* amorphous carbon-hydrogen (82 at.% C and 18 at.% H, 2.656 g/cm3): r2SCAN+rVV10 (remark: a learned potential made the glass) modulus of elasticity in tension 462.730 GPa, average coordination number Z 3.556, mean nearest-neighbour bond distance 1.506 angstrom, formation energy relative to the pure elements 0.454 eV atom⁻¹, hydrostatic stress (compression positive) 9.677 GPa
* tetragonal SrPd2GeSb [P4/nmm, #129]: DFT-r2SCAN modulus of elasticity in tension 73.0 GPa, Poisson's ratio (μ) 0.36, crystallographic density Dx 7.63 g/cm3, bulk modulus under hydrostatic loading 87.6 GPa
* amorphous carbon-hydrogen (83 at.% C and 17 at.% H, 1.898 g/cm3): r2SCAN+rVV10 (remark: a learned potential made the glass) modulus of elasticity in tension 168.178 GPa, average coordination number Z 3.101, mean nearest-neighbour bond distance 1.440 angstrom, formation energy relative to the pure elements 0.396 eV atom⁻¹, hydrostatic stress (compression positive) -1.744 GPa
* amorphous silicon-carbon-nitrogen-hydrogen (58 at.% Si, 15 at.% C, 5 at.% N and 22 at.% H, 1.983 g/cm3): r2SCAN+rVV10 (remark: a learned potential made the glass) modulus of elasticity in tension 81.884 GPa, mean nearest-neighbour bond distance 2.162 angstrom, formation energy relative to the pure elements 0.145 eV atom⁻¹, hydrostatic stress (compression positive) -2.543 GPa
* rhombohedral Cd2AlAsS2 [R3m, #160]: r2SCAN+rVV10 modulus of elasticity in tension 62 GPa
* amorphous silicon-nitrogen-hydrogen (67 at.% Si, 23 at.% N and 10 at.% H, 2.348 g/cm3): r2SCAN+rVV10 (remark: a learned potential made the glass) modulus of elasticity in tension 123.611 GPa, average coordination number Z 3.704, mean nearest-neighbour bond distance 2.110 angstrom, formation energy relative to the pure elements -0.230 eV atom⁻¹, hydrostatic stress (compression positive) -1.470 GPa
* amorphous silicon-boron-nitrogen-hydrogen (22 at.% Si, 37 at.% B, 25 at.% N and 16 at.% H, 2.419 g/cm3): r2SCAN+rVV10 (remark: a learned potential made the glass) modulus of elasticity in tension 187.396 GPa, average coordination number Z 3.940, mean nearest-neighbour bond distance 1.776 angstrom, formation energy relative to the pure elements -0.348 eV atom⁻¹, hydrostatic stress (compression positive) 3.310 GPa
* amorphous C58Si42 at 2.608 g/cm³: r2SCAN+rVV10 (remark: a learned potential made the glass) modulus of elasticity in tension 247 GPa, mean nearest-neighbour bond distance 1.868 angstrom, formation energy relative to the pure elements 0.348 eV atom⁻¹, hydrostatic stress (compression positive) -8.1 GPa